First-principles data

| Crystal | Space group | Method | Result |
|---|---|---|---|
| CrCsF6Ga | P41 | r2SCAN+rVV10 | cell volume V (Z = 4) 562.3 Å³ |
| SbSe4Y | P21/m | r2SCAN+rVV10 | cell volume V (Z = 2) 314.5 Å³; volume per atom 26.21 Å³ |